compound, symmetry, functional, constant-volume heat capacity at 50 K [J/(mol K)], constant-volume heat capacity at 100 K [J/(mol K)], constant-volume heat capacity at 200 K [J/(mol K)], constant-volume heat capacity at 298 K [J/(mol K)], constant-volume heat capacity at 600 K [J/(mol K)], constant-volume heat capacity at 1000 K [J/(mol K)], measured
AlH3, Pnnm, DFT (r2SCAN), 3.2, 11.2, 26.4, 39.2, 66.8, 83.6, "AlH3 (hexagonal, R-3c): heat capacity = 9.61 cal/(mol K) (298.15 K, calorimetry)"
rubidium ozonide (RbO3), P21/c, DFT (r2SCAN), 37.2, 60.4, 73.2, 80.4, 92.0, 96.4, -
Sr2SnIrO6, P21/c, DFT (r2SCAN), 37, 97, 169, 203, 235, 244, -
Ca2MgTeO6, P21/c, DFT (r2SCAN), 19, 70, 148, 189, 231, 242, -
Al2Sn(BO3)2F2, I41/amd, DFT (r2SCAN), 23, 70, 152, 204, 276, 304, -
Sr2Ni(BO3)2, C2/m, r²SCAN+U, 29, 87, 153, 188, 239, 260, -
RuO(PO4), C2/c, DFT (r2SCAN), 12.6, 39.9, 86.1, 114.1, 151.9, 165.2, -
InAl2N3, Cc, DFT (r2SCAN), 9.6, 29.4, 69.6, 99.0, 133.2, 143.4, -
aluminate sodalite Cd4Al6O12Te, -, DFT (r2SCAN), 90, 191, 324, 409, 518, 552, -
AuOCl, R-3, DFT (r2SCAN), 20.4, 35.7, 52.8, 61.8, 70.8, 73.5, -
AgMnCr4S8, F-43m, DFT (r2SCAN), 57, 161, 274, 312, 339, 346, -
C7H7KO6S, P-1, r²SCAN+rVV10, 59, 114, 187, 249, 374, 449, -
Ca3Pd, Pnma, DFT (r2SCAN), 44.0, 77.2, 93.2, 96.8, 98.8, 99.6, -
Ca2Zn2As3, C2/m, DFT (r2SCAN), 55.3, 119.0, 156.8, 166.6, 172.2, 173.6, -
CuGeON, Pmc21, DFT (r2SCAN), 14.8, 34.8, 58.4, 72.4, 90.4, 96.0, -
Zn2GeSiAs4, I-42m, DFT (r2SCAN), 51.2, 112.0, 166.4, 183.2, 195.2, 197.6, -
GeAsS, Pnna, r²SCAN+rVV10, 20.1, 40.8, 60.9, 67.8, 72.9, 74.1, -
Y2Co(SO4)2(TeO3)2, P-1, r²SCAN+U, 76, 176, 298, 370, 464, 500, -
MgBeO2, Pna21, DFT (r2SCAN), 3.2, 14.0, 41.6, 62.4, 87.2, 94.8, -
CaTa2O6, P42/mnm, DFT (r2SCAN), 27.9, 71.1, 135.9, 171.0, 207.9, 217.8, -
GdPtSb, F-43m, DFT (r2SCAN), 34.8, 59.7, 70.5, 72.9, 74.4, 74.7, -
Mn5Fe, Cmmm, DFT (r2SCAN), 28.8, 85.2, 127.8, 139.2, 147.0, 148.8, -
BiAl(BO3)2, C2, DFT (r2SCAN), 34, 72, 120, 154, 208, 232, -
Lu2ZnO4, C2/m, DFT (r2SCAN), 30.1, 67.9, 116.9, 140.7, 164.5, 170.8, -